Within PBE+SOC, cubic perovskite cesium calcium fluoride [No. 221] is found to have a volume of the conventional unit cell (5 atoms) of 93.87 Å³.

Zr4Ni4Si3Ge [No. 6] was studied in hybrid DFT (HSE06), where its volume of the conventional unit cell equals 179.4 Å³, its number of formula units Z equals 1 and its volume per atom equals 14.95 Å³.

Within WC, PdAs2 [Pa-3] is found to have a volume of the conventional unit cell (Z = 4) of 219.9 Å³ and a volume per atom of 18.32 Å³.

Within DFT (r2SCAN), LaScPd2Ga2 [No. 164] is found to have a volume of the conventional unit cell (6 atoms) of 120.3 Å³.

LiZnVS4 [I-4] was studied in r2SCAN+rVV10, where its volume of the conventional unit cell (Z = 2) equals 303.1 Å³.

TaMoSe3Te [No. 156] was studied in rVV10, where its volume of the conventional unit cell (Z = 1) equals 140.1 Å³ and its volume per atom equals 23.35 Å³.

Mg3V2O8 (magnesium orthovanadate) [No. 64] was studied in DFT (r2SCAN), where its volume of the conventional unit cell (52 atoms) equals 572.0 Å³.

MnP-type zirconium monotelluride [No. 62] was studied in DFT (r2SCAN), where its volume of the conventional unit cell (8 atoms) equals 198.3 Å³ and its volume per atom equals 24.78 Å³.

CaCu2O4 [No. 88] was studied in PET-OMat-S (machine-learned potential), where its volume of the conventional unit cell equals 317.2 Å³, its number of atoms in the cell equals 28 and its volume per atom equals 11.33 Å³.

Ta2MoIr [Fm-3m] was studied in DFT (r2SCAN), where its volume of the conventional unit cell equals 260.2 Å³ and its number of formula units Z equals 4.

NbO2 (niobium dioxide) [No. 141] was studied in DFT (r2SCAN), where its volume of the conventional unit cell equals 141.8 Å³ and its number of atoms in the cell equals 12.

CdHg2Se3 [No. 36] was studied in LAK, where its volume of the conventional unit cell equals 747.9 Å³ and its number of atoms in the cell equals 24.

BaZrSeS2 [No. 62] was studied in r2SCAN+rVV10, where its volume of the conventional unit cell (20 atoms) equals 517.6 Å³.

Within DFT (r2SCAN), Hf2TiN [R-3m] is found to have a volume of the conventional unit cell (hexagonal axes) of 195.6 Å³ and a number of formula units Z of 3.

Ho3Pt4Si4 [No. 71] was studied in DFT-PBE, where its volume of the conventional unit cell equals 389.8 Å³ and its number of atoms in the cell equals 22.

MgFe3O4 [P2/m] was studied in r2SCAN+U, where its volume of the conventional unit cell (8 atoms) equals 80.24 Å³ and its volume per atom equals 10.03 Å³.